Simulation summary

Calculations on VB2 in R-3m with PET-OMAD-S (machine-learned potential) yield a unit cell volume (hexagonal axes, Z = 6) of 147.0 Å³.
With r2SCAN+rVV10, we obtain for La4PI5 in Pmmn a volume of the unit cell of 739.4 Å³ and a number of formula units Z of 2.
Calculations on Cr4InGaN2 in P-6m2 with r²SCAN yield a volume of the unit cell of 100.1 Å³ and a number of atoms in the cell of 8.
Calculations on InAl2C in P6_3/mmc with r²SCAN yield a unit cell volume of 117.9 Å³ and a number of atoms in the cell of 8.
Calculations on CaMg2CdTe3Se in Immm with PET-MAD-S 1.6 (machine-learned potential) yield a cell volume (Z = 2) of 434.4 Å³ and a volume per atom of 27.15 Å³.
Calculations on cadmoselite (cadmium selenide) with r²SCAN yield a unit cell volume of 115.7 Å³ and a number of atoms in the cell of 4.
With PET-OMAD-S (machine-learned potential), we obtain for ordered Hg0.5Zn0.5Te in P-4m2 a unit cell volume of 124.6 Å³ and a number of atoms in the cell of 4.
Calculations on OsAl2 in I4/mmm with r2SCAN+rVV10 yield a unit cell volume of 82.38 Å³ and a number of atoms in the cell of 6.
With SevenNet-0 (machine-learned potential), we obtain for Cs2AgCl in Cmcm a cell volume (Z = 4) of 753.0 Å³ and a volume per atom of 47.06 Å³.
Calculations on SnAs4Te7 in P-3m1 with r2SCAN+rVV10 yield a volume of the unit cell of 343.4 Å³ and a number of formula units Z of 1.
Calculations on uranium oxytribromide in P4_2/mnm with r2SCAN+rVV10 yield a unit cell volume of 594.4 Å³ and a number of atoms in the cell of 20.
With N12, we obtain for Hf5Ag3 in P4/mmm a cell volume (8 atoms) of 158.4 Å³ and a volume per atom of 19.80 Å³.